## Pd3CaP [P4/nmm, no. 129]
r2SCAN results
shear modulus: 42 GPa
Young's modulus: 111 GPa